Computed values

| crystal | symmetry | lab value | functional | result |
|---|---|---|---|---|
| Pd₆MnCr | P4/mmm | - | DFT (r2SCAN) | rigidity modulus 59.5 GPa; elastic modulus 159 GPa; Poisson's ratio 0.34; density ρ 10.4 g/cm³; modulus of hydrostatic compression 164 GPa; universal anisotropy index A^U 1.2 |
| YbB4 | P4/mbm | density 7.24 g/cm³ (tetragonal, theoretical (X-ray) density) | DFT (r2SCAN) | rigidity modulus 136 GPa; elastic modulus 320 GPa; Poisson's ratio 0.17; density ρ 7.15 g/cm³; modulus of hydrostatic compression 163 GPa; universal anisotropy index A^U 0.50 |
| InIrRh₂B | P4/mmm | - | DFT (r2SCAN) | rigidity modulus 102 GPa; elastic modulus 266 GPa; Poisson's ratio 0.31; density ρ 12.4 g/cm³; modulus of hydrostatic compression 227 GPa; universal anisotropy index A^U 0.59 |
| Mn₃Ni₂O₈ | Pmn2₁ | - | r²SCAN+U | rigidity modulus 73 GPa; elastic modulus 192 GPa |
| Ti₃Se | I-4 | - | DFT (PBEsol) | rigidity modulus 64 GPa; elastic modulus 167 GPa |
| Pt₂La₂Te | P4/mbm | - | r²SCAN+rVV10 | rigidity modulus 23.1 GPa; elastic modulus 63.8 GPa; Poisson's ratio 0.38; density ρ 10.6 g/cm³; modulus of hydrostatic compression 88.7 GPa; universal anisotropy index A^U 1.7 |
| Sc2VRe3 | R-3m | - | DFT (r2SCAN) | rigidity modulus 79 GPa; elastic modulus 209 GPa |
| η-Ti₃N₂ | - | - | DFT (r2SCAN) | rigidity modulus 135 GPa; elastic modulus 336 GPa; Poisson's ratio 0.24; density ρ 5.11 g/cm³; modulus of hydrostatic compression 219 GPa; universal anisotropy index A^U 0.59 |
| ThSrB₄C₂ | R-3m | - | DFT (r2SCAN) | rigidity modulus 98 GPa; elastic modulus 235 GPa |
| ZnSn2Se4 | C2 | - | r²SCAN+rVV10 | rigidity modulus 13.4 GPa; elastic modulus 35.1 GPa; Poisson's ratio 0.31; density ρ 5.14 g/cm³; modulus of hydrostatic compression 27.5 GPa; universal anisotropy index A^U 2.4 |
| FeHf₂Sb | P2₁/m | - | DFT (r2SCAN) | rigidity modulus 57.9 GPa; elastic modulus 150 GPa; Poisson's ratio 0.29; density ρ 11.3 g/cm³; modulus of hydrostatic compression 119 GPa; universal anisotropy index A^U 1.5 |
| ZrSc₅N₄ | C2/m | - | DFT (r2SCAN) | rigidity modulus 108 GPa; elastic modulus 262 GPa |